Task: estimate the DFT-r2SCAN result for YbAgGa$_{2}$ (No. 62).
Answer: net magnetic moment per f.u. 0.00 Bohr magnetons

Task: estimate the DFT (LDA) result for Co$_{4}$BC (No. 97) (remark: another spin order may be lower).
Answer: net magnetic moment per f.u. 3.05 Bohr magnetons

Task: estimate the optB86b-vdW result for tin(IV) fluoride (No. 139).
Answer: net magnetic moment per f.u. 0.00 Bohr magnetons

Q: What does r2SCAN+U+rVV10 give for CaCr$_{2}$F$_{12}$ (No. 2)?
A: The net magnetic moment per f.u. is 2.00 Bohr magnetons.

Task: estimate the r2SCAN+rVV10 result for FeZnTe$_{2}$ (No. 160) (remark: not the ground state).
Answer: net magnetic moment per f.u. 3.87 Bohr magnetons

Task: estimate the DFT-HSE06 result for Co3S4 (Fd-3m) (remark: in its own antiferromagnetic order).
Answer: net magnetic moment per f.u. 0.00 Bohr magnetons

Q: What does DFT-r2SCAN give for Ca$_{3}$Pd$_{4}$P$_{4}$ (No. 47)?
A: The net magnetic moment per f.u. is 0.00 Bohr magnetons.

Q: What does DFT-r2SCAN give for TiNiH (Pmma)?
A: The net magnetic moment per f.u. is 0.89 Bohr magnetons.

Task: estimate the DFT-r2SCAN result for VMo$_{3}$Ga$_{2}$C$_{2}$ (No. 156).
Answer: net magnetic moment per f.u. 0.49 Bohr magnetons

Task: estimate the r2SCAN+U result for MnW$_{2}$O$_{7}$ (No. 148).
Answer: net magnetic moment per f.u. 0.00 Bohr magnetons

Q: What does r2SCAN+U give for FeVF$_{8}$ (No. 4)?
A: The net magnetic moment per f.u. is 0.00 Bohr magnetons.

Q: What does r2SCAN+D4 give for VSb2 (I4/mcm)?
A: The net magnetic moment per f.u. is 0.00 Bohr magnetons.

Q: What does PBE+U give for EuGeS$_{3}$ (No. 2)?
A: The net magnetic moment per f.u. is 7.0 Bohr magnetons.

Task: estimate the LAK result for MnZn$_{4}$Se$_{5}$ (No. 160) (remark: other calculations of this phase find no net moment).
Answer: net magnetic moment per f.u. 5.0 Bohr magnetons

Task: estimate the r2SCAN+rVV10 result for KBaGe3Te (Cmcm).
Answer: net magnetic moment per f.u. 0.00 Bohr magnetons

Q: What does r2SCAN+rVV10 give for Ga38As33 (P-4m2)?
A: The net magnetic moment per f.u. is 0.00 Bohr magnetons.